{"formula": "MoSeS", "sg": "P-3m1", "xc": "r²SCAN+rVV10", "total magnetic moment per formula unit [μB]": 0.00}
{"formula": "CoThI", "sg": "P-3m1, #164", "xc": "r²SCAN+rVV10", "total magnetic moment per formula unit [μB]": 0.00}
{"formula": "RuCuBi2O6", "sg": "R3, #146", "xc": "DFT-PBEsol", "remark": "not the ground state", "total magnetic moment per formula unit [μB]": 1.25}
{"formula": "VZn3", "sg": "P4/mmm, #123", "xc": "DFT-r2SCAN", "total magnetic moment per formula unit [μB]": 0.00}